With r²SCAN, we obtain for MnFeB2 [P21/m] a C46 of -2.8 GPa. With r²SCAN, we obtain for Zr6RuSb2 [P-62m, #189] a C11 of 201 GPa, a C12 of 93.4 GPa, a C13 of 81.9 GPa, a C33 of 183 GPa and a C44 of 71.9 GPa. Calculations on SrScF5 [Immm, #71] with r²SCAN yield a C44 of 7.1 GPa, a C55 of 7.2 GPa and a C66 of 36.5 GPa. With r²SCAN, we obtain for ScTi2Pd9 [P4/mmm] a C11 of 269 GPa, a C12 of 142 GPa, a C13 of 142 GPa, a C33 of 267 GPa, a C44 of 110 GPa and a C66 of 112 GPa. With r²SCAN, we obtain for HoCr2Si2 [I4/mmm, #139] a C11 of 159 GPa, a C12 of 80.7 GPa, a C13 of 57.6 GPa, a C33 of 225 GPa, a C44 of 89.4 GPa and a C66 of 74.9 GPa. Calculations on Y2Ti3Si4 [P21/c] with r²SCAN yield a C44 of 80.6 GPa, a C55 of 80.4 GPa, a C66 of 103 GPa, a C15 of -5.5 GPa, a C25 of 0.9 GPa and a C35 of -3.5 GPa. Calculations on La8Ir4Ag [C2/m, #12] with r²SCAN yield a C46 of 1.1 GPa. Calculations on C10H14MnN8O2 [P-1, #2] with r2SCAN+rVV10 yield a C45 of 1.1 GPa, a C46 of -1.6 GPa and a C56 of 2.4 GPa. With r2SCAN+rVV10, we obtain for CaAs [P63/mmc, #194] a C11 of 100 GPa, a C12 of 41.3 GPa, a C13 of 22.3 GPa, a C33 of 113 GPa and a C44 of 35.5 GPa. With r²SCAN, we obtain for Pt3Cu5 [Cmmm, #65] a C44 of 89.0 GPa, a C55 of 87.1 GPa and a C66 of 95.2 GPa. With r²SCAN, we obtain for ZrTi2Ni2Pd2As4 [Pm, #6] a C46 of 1.1 GPa. With r²SCAN, we obtain for RbOH·H2O [Cmc21] a C11 of 54.3 GPa, a C12 of 29.1 GPa, a C13 of 9.7 GPa, a C22 of 31.6 GPa, a C23 of 10.5 GPa and a C33 of 48.7 GPa. Calculations on ScPd2Al3 [P6/mmm, #191] with r²SCAN yield a C11 of 209 GPa, a C12 of 75.7 GPa, a C13 of 76.4 GPa, a C33 of 289 GPa and a C44 of 72.1 GPa. With r²SCAN, we obtain for IrSi3P3 [P21, #4] a C46 of -2.9 GPa. With r²SCAN, we obtain for SrMg3Al2 [C2/m] a C44 of 27.9 GPa, a C55 of 27.5 GPa, a C66 of 35.6 GPa, a C15 of -9.6 GPa, a C25 of 2.9 GPa and a C35 of 0.3 GPa. With r2SCAN+rVV10, we obtain for KAgSe [P4/nmm, #129] a C11 of 60.9 GPa, a C12 of 14.5 GPa, a C13 of 25.4 GPa, a C33 of 53.7 GPa, a C44 of 11.9 GPa and a C66 of 18.1 GPa.